Crystal & Symmetry & Theory & Result \\
\hline
A15 Nb3Pt & Pm-3n, #223 & SevenNet-l3i5 (machine-learned potential) & cell volume V (Z = 2) 141.2 Å³; volume per atom 17.65 Å³ \\
BiSbTe4Tl2 & C2/m, #12 & DFT-PBE & cell volume V (16 atoms) 563.5 Å³; volume per atom 35.22 Å³ \\
Cd5MgO6 & P31m, #157 & DFT-PBEsol & cell volume V (12 atoms) 185.6 Å³ \\
TaNb2C3 & Immm & PET-OMat-S (machine-learned potential) & cell volume V (Z = 2) 136.4 Å³ \\
Ag2GeMgS4 & I-4, #82 & PET-OMat-S (machine-learned potential) & cell volume V (Z = 2) 366.1 Å³ \\
Ag2CuSn & Pmn2_1, #31 & DFT-PBEsol & cell volume V 134.2 Å³; number of formula units Z 2 \\
Ba2OP2Sr2 & I4/mmm, #139 & DFT-PBEsol & cell volume V 386.2 Å³; number of formula units Z 2 \\
AgNi3 & C2/m, #12 & DFT (r2SCAN) & cell volume V (8 atoms) 98.53 Å³; volume per atom 12.32 Å³ \\
Sc3InN2 & P63/mmc & DFT (r2SCAN) & cell volume V 181.7 Å³; number of atoms in the cell 12 \\
zinc telluride (ZnTe) & P3m1, #156 & DFT (r2SCAN) & cell volume V 571.5 Å³; number of atoms in the cell 20; volume per atom 28.58 Å³ \\
BCoFe & Ima2, #46 & DFT-PBEsol & cell volume V (Z = 4) 102.5 Å³ \\
SSe2Zn3 & P3m1, #156 & DFT (LDA) & cell volume V (12 atoms) 248.4 Å³ \\
CdSb2Ti & R3m, #160 & DFT-PBEsol & cell volume V (hexagonal axes, 12 atoms) 308.9 Å³; volume per atom 25.74 Å³ \\
Sc4PtGa3 & Im-3m & DFT (r2SCAN) & cell volume V 295.0 Å³; number of atoms in the cell 16 \\
ScIn2BN4 & P3m1 & DFT (r2SCAN) & cell volume V (8 atoms) 105.1 Å³ \\
Ca2Rh12As7 & P-6 & r2SCAN+rVV10 & cell volume V (Z = 1) 326.3 Å³; volume per atom 15.54 Å³ \\